DFT results

- Al2GeTe in I-42d, (1 0 2) face: r2SCAN+rVV10 surface formation energy 0.83 J/m^2
- NOF3 in Cc, (1 0 0) face: r2SCAN+rVV10 surface formation energy 0.09 J/m^2
- Bi2PdO4 in P4/ncc, (0 0 1) face: r2SCAN surface formation energy 0.50 J/m^2
- LaPdSe in P6_3/mmc, (10-13) face: PBEsol surface formation energy 0.76 J/m^2
- ε-Ag3Sn in Pmmn, (001) surface: r2SCAN surface formation energy 0.68 J/m^2
- BaSrAuSi3 in Fmmm, (1 1 0) face: r2SCAN surface formation energy 0.80 J/m^2
- Sr3MnSn2O9 in P-3m1, (10-12) surface, ending in half a plane of O over Sr3MnSn2O3: r2SCAN+U surface formation energy 1.38 J/m^2
- PbBiO2Cl in Cmcm, (010) surface: r2SCAN surface formation energy 0.31 J/m^2
- Cu3AsTe4 in Pmn2_1, (1 1 0) face, 10.9-Å-thick slab: HSE06 (remark: doubtful: it includes the strain energy of another functional's geometry) surface formation energy 0.33 J/m^2
- Y4ON3 in Pm-3m, (110) surface, ending in half a plane of Y2N2 over Y2ON: r2SCAN surface formation energy 1.74 J/m^2
- CuCo(PO4)2 in P21/m, (010) surface, ending in O over O and CuCoP2O4: r2SCAN surface formation energy 0.50 J/m^2
- BaHOCl in Pnma, (0 1 0) face, 11.9-Å-thick slab: r2SCAN surface formation energy 0.31 J/m^2
- Cd2Zn3Se2Te3 in Cm, (0 1 0) face, 8.6-Å-thick slab: HSE06 surface formation energy 0.27 J/m^2
- CsZnInAs2 in P4_2/mmc, (1 0 5) face: r2SCAN+rVV10 surface formation energy 0.47 J/m^2
- calcium ferrite-type NaScTiO4, (0 0 1) face: r2SCAN surface formation energy 0.65 J/m^2